Simulation summary

When BiInSe3 [Pnma] is calculated with r²SCAN+rVV10 shifted to the HSE06 gap, the calculated absorption onset energy minus bandgap is 0.25 eV, the absorption threshold for vertical transitions at α = 10 μm⁻¹ is 2.36 eV, the α_dir(589 nm) is 4.3 per μm and the ideal PCE at 0.5 μm absorber thickness (direct transitions only) is 19.7 %.